Calculated properties

- InP: r2SCAN unit cell volume 206.1 Å³, number of formula units Z 4
- YHf2N3 (P-3m1): SCAN+rVV10 cell volume V 73.22 Å³, number of formula units Z 1
- Hf4SnN3 (P63/mmc): r2SCAN conventional cell volume 225.3 Å³, number of formula units Z 2, volume per atom 14.08 Å³
- Nb5Ge (Cmmm): r2SCAN cell volume (12 atoms) 209.6 Å³
- InGa5AlP7 (R3m): PET-MAD-S 1.6 (machine-learned potential) cell volume (hexagonal axes) 883.0 Å³, number of atoms in the cell 42
- CuAgSn6 (R-3): HSE06 unit cell volume (hexagonal axes) 591.0 Å³, number of formula units Z 3
- SrBiS2F (P4/nmm): r2SCAN+rVV10 volume of the conventional unit cell (10 atoms) 225.8 Å³
- O (Cmme): rVV10 (remark: doubtful: it relaxed to a cell whose proportions differ from the given one's by over 8%) unit cell volume (8 atoms) 95.50 Å³, volume per atom 11.94 Å³
- ScAuO2 (P63/mmc): PET-OMat-S (machine-learned potential) unit cell volume (Z = 2) 113.6 Å³, volume per atom 14.20 Å³
- Rb2SnF6 (P-3m1): PW91 volume of the unit cell (9 atoms) 161.7 Å³, volume per atom 17.97 Å³
- CsK(ClO4)2 (Pm): HSE06 unit cell volume 219.0 Å³, number of atoms in the cell 12
- ScNi4As2 (R-3m): r2SCAN unit cell volume (hexagonal axes) 281.0 Å³, number of atoms in the cell 21, volume per atom 13.38 Å³
- In5Al3N8 (P3m1): PBE volume of the conventional unit cell 223.4 Å³, number of formula units Z 1
- V2IrN (R-3m): r2SCAN unit cell volume (hexagonal axes, 12 atoms) 135.0 Å³
- Ru4NiCu3Al8 (Amm2): PBEsol unit-cell volume (32 atoms) 413.8 Å³
- BaNdV2O6 (Fm-3m): PBE unit-cell volume 480.0 Å³, number of atoms in the cell 40